Calculated properties

r²SCAN+SOC gives N2TaY in P63/mmc a cell volume (Z = 2) of 96.38 Å³.
GGA-PBEsol gives Co2MoTa in Cmmm a cell volume (8 atoms) of 104.5 Å³.